Within r2SCAN+rVV10, FeCH3PO3·H2O (space group P2_1, #4) is found to have a conventional cell volume of 231.4 Å³ and a number of atoms in the cell of 24.
Within PBEsol, Cs5F4H (space group C2/m, #12) is found to have a unit cell volume of 537.9 Å³, a number of atoms in the cell of 20 and a volume per atom of 26.90 Å³.
F6NbRb (space group R-3m, #166) was studied in PBE, where its unit-cell volume (hexagonal axes) equals 446.9 Å³ and its number of atoms in the cell equals 24.
Ba3PbS4 (space group Pm-3m, #221) was studied in MACE-MPA-0 (machine-learned potential), where its conventional cell volume (Z = 1) equals 255.9 Å³.